Q: What does r2SCAN+rVV10 with HSE06 band edges give for V2O5(001) [P2_1/m] with a ZrTe2(0001) [P-3m1] overlayer (remark: this method failed a lab check: a barrier's change between two metals on one substrate)?
A: The n-type barrier height is 0.396 eV and the p-type barrier height is 2.44 eV.

Task: estimate the HSE06 result for the In_Hf-Sr_Hf complex in monoclinic HfO2 (remark: the host may rearrange around In_Hf–Sr_Hf(+2); the host may rearrange around In_Hf(+1); the host may rearrange around Sr_Hf(+2)).
Answer: pairing energy for Fermi level at the host's own trapped hole's level (positive if bound) 0.04 eV

Q: What does r2SCAN, against HSE06's band edges give for the point defect Va_F in AgF3 (C2/c, No. 15)?
A: The E_A − E_V is 1.39 eV and the trap depth of the deepest defect level, relative to the nearest band edge is 0.32 eV.

Task: estimate the r2SCAN result for Sc3Ni2Ge3 (Cmcm, No. 63).
Answer: 3d-projected electron count per Sc site in the occupied bands 1.9, scandium 3d band centre (filled states only, Fermi level at zero) -2.18 eV, 3d-projected electron count per Ni site in the occupied bands 8.9, nickel 3d band centre (filled states only, Fermi level at zero) -2.26 eV, 4s-projected electron count per Ge site in the occupied bands 1.4 and germanium 4s band centre (filled states only, Fermi level at zero) -9.20 eV

Q: What does r2SCAN give for La2YFe9 (R-3m, No. 166)?
A: The partial DOS of La 5d states at E_F per eV and La atom is 0.56, the partial DOS of La 4f states at E_F per eV and La atom is 0.091, the partial DOS of Y 4d states at E_F per eV and Y atom is 0.48 and the partial DOS of Fe 3d states at E_F per eV and Fe atom is 0.61.

Q: What does r2SCAN give for Au12Zn3Cu (Im-3m, No. 229) (-2.4% equibiaxial strain in (001))?
A: The mass density is 16.59 g/cm³, the mean nearest-neighbor separation is 2.789 angstrom, the shortest Cu–neighbor distance in the first coordination shell is 2.794 angstrom, the longest Cu–neighbour distance in the first coordination sphere is 2.873 angstrom and the strain along the (001) plane normal is 4.001 %.

Task: estimate the r2SCAN result for Sc2Mn3Rh (P6_3/mmc, No. 194).
Answer: bulk modulus B_0 92 GPa

Q: What does r2SCAN with HSE06 band edges give for antisite vanadium on the magnesium sublattice in brannerite-type MgV2O6 (C2/m, No. 12)?
A: The number of unpaired electrons (q = +3) is 0.00, the number of unpaired electrons (q = +2) is 1, the number of unpaired electrons (q = +1) is 2 and the number of unpaired electrons (q = 0) is 3.

Task: estimate the r2SCAN result for InSb3(PO4)6 (Pc, No. 7).
Answer: calculated E_g^dir (with SOC) 3.76 eV

Q: What does HSE06 give for Hf2Ti2MoIr3 (I-4m2, No. 119)?
A: The calculated E_g is 0.00 eV.

Q: What does r2SCAN + SOC give for Na3Ta3WN8 (R-3m, No. 166)?
A: The spin-splitting energy ΔE (VB) is 0.00 meV, the spin-splitting parameter α of the valence band is 0.00 eV Å, the spin-orbit-induced spin splitting in the conduction band is 0.00 meV and the conduction band spin splitting parameter α_c is 0.00 eV Å.

Task: estimate the r2SCAN result for CdZnGe2As4 (I-4).
Answer: mass density 5.41 g/cm³, decomposition energy (negative if stable) 10 meV atom⁻¹ and E_coh 2.90 eV atom⁻¹